Simulation summary

Calculations on KEuPS4 (space group Pnma) with r2SCAN+rVV10 shifted to the HSE06 gap yield a refractive index along the a axis at 589 nm of 2.15, a nb(589 nm) of 2.27 and a refractive index n in the crystallographic c direction at λ = 589 nm of 2.24. Calculations on FeInF3 (space group I4/mcm) with r2SCAN+U yield a density ρ of 5.16 g/cc.